Formula	Symmetry	Theory	Result
NbSbBr	P3m1	PBE+D3(BJ)	volume of the unit cell 69.09 Å³; number of atoms in the cell 3; volume per atom 23.03 Å³
Mn2SeTe	P4mm	rev-vdW-DF2	unit cell volume 80.26 Å³; number of formula units Z 1